{"compound": "epsilon-diindium trisulfide", "system": "-0.5% uniaxial strain along [11-20]", "method": "DFT (r2SCAN)", "mean electron effective mass [electron masses]": 0.10}
{"compound": "AgCd2GaSeS3", "space_group": "Cm", "method": "DFT (r2SCAN)", "mean electron effective mass [electron masses]": 0.15}